At the DFT (PBEsol) level, TiNbRu₂ (Fm3̄m, no. 225) shows a logarithmic average phonon frequency ω_log of 15.8 meV, a defect-free London length λL of 64 nm, a ξ_clean of 9 nm, a superconducting gap variation over the Fermi surface of 27 % and a λep⟨(ħω)²⟩ of 428 meV².